DFT results

Crystal & Symmetry & Case & Theory & Remark & Result \\
\hline
CsCo2PuCl8 & R32 & - & r2SCAN+U & - & electrons per atom (filled shells, Cs 5p) 6.0; band centre from the valence band top (filled shells, Cs 5p) -6.67 eV; electrons per atom (filled shells, Co 3d) 7.2; band centre from the valence band top (filled shells, Co 3d) -3.41 eV; electrons per atom (filled shells, Pu 6d) 1.7; electrons per atom (filled shells, Pu 5f) 5.2 \\
crystalline Ti3ZrN4 on amorphous HfO2 with 7 O/nm² between them & - & - & DFT-r2SCAN & a learned potential made the glass & work function of the parted electrode 5.793 eV \\
YAlCO & R-3m & - & DFT-r2SCAN & - & distance to the next valence band 0.00 eV \\
orthorhombic Pr2S5Sn & Pbam & T/K = 600 & DFT-r2SCAN & - & lattice thermal conductivity within one 100 nm grain (a) 0.69 W/(m K); lattice thermal conductivity within one 100 nm grain (b) 0.94 W/(m K); lattice thermal conductivity within one 100 nm grain (c) 1.4 W/(m K) \\
R-3c TeO3(0001) on R-3 CaSnO3(0001) & - & - & r2SCAN+rVV10 & - & work of separation 1.11 J/m²; shortest distance across 2.27 Å; interface dipole 4.60 eV \\
La2NiGa10 & I4/mmm & neutral Ga vacancy (site 1 of 4), 26-atom cell, from the pure elements & DFT-PBEsol & - & formation energy 0.6 eV \\
monoclinic LiSr2Te4Y & P2/m & - & r2SCAN+rVV10 & - & mean Bader charge (Li) 0.91 e; mean Bader charge (Sr) 1.46 e; mean Bader charge (Y) 1.89 e; mean Bader charge (Te) -1.43 e \\
Sc2Be4C5 & C2/m & - & DFT-r2SCAN & - & volume 9 Å³/atom \\
Mg3ZrRh3 & Cmmm & - & DFT-r2SCAN & - & interband ε2 (3 eV) 13; interband ε2 (5 eV) 7.3 \\
orthorhombic AsCrS3 & Pnma & T/K = 600 & r2SCAN+rVV10 & - & cubic forces at classical thermal displacements percent of harmonic 23; four phonon percent of heat carrying phonons scattering 11; tunnelling percent of conductivity 7 \\
hexagonal Au2Mg3PtSc3 & P-62m & - & DFT-r2SCAN & - & quadrupole coupling size (Mg) 4.00 MHz; highest NQR line (Mg) 1.19 MHz \\
tetragonal CaMg4Si3 & P4/mmm & - & DFT-r2SCAN & - & unscreened plasma energy of free electrons 1.99 eV; least unscreened plasma energy over polarisations 1.77 eV; lowest plasmon 13.52 eV; sunlight absorbed by an opaque piece 56 %; daylight through a 10 nm film 20 %; width of hyperbolic range 0.01 eV \\
ZrSe3 & P21/m & on the r2SCAN+rVV10 structure & PBE0 & - & theoretical least direct gap 2.02 eV \\
CoGaCr4S8 & F-43m & - & r2SCAN and PBEsol+U & - & static dielectric constant 15 \\
orthorhombic RhSiY2 & Amm2 & - & DFT-r2SCAN & metallic, and in good metals electrons carry most of the heat & electronic thermal conductivity by Wiedemann Franz at 300 K 9.7 W/(m K); bulk over shear modulus 3.08; longitudinal sound speed 4.70 km/s; transverse sound speed 2.24 km/s; mean sound speed 2.52 km/s; Debye temperature 268 K; minimum lattice thermal conductivity 0.65 W/(m K) \\
YScNi2Bi2 & Pm & - & DFT-r2SCAN & - & electrons per atom (filled shells, Bi 6s) 1.6; band centre from the valence band top (filled shells, Bi 6s) -11.64 eV; electrons per atom (filled shells, Bi 6p) 3.8; band centre from the valence band top (filled shells, Bi 6p) -3.40 eV \\